| Compound | Symmetry | Theory | Unscreened plasma frequency [eV] | RMS Fermi velocity [×10⁵ m/s] | ρλ [×10⁻¹⁶ Ω m²] | Plasma frequency along the direction where it is lowest [eV] | ωp,max [eV] | Resistivity–mean free path product along the best axis [×10⁻¹⁶ Ω m²] |
|---|---|---|---|---|---|---|---|---|
| MnPd4Cu2Te | R-3m, rhombohedral | r2SCAN | 3.80 | 5.04 | 18.2 | 1.77 | 4.48 | 13.3 |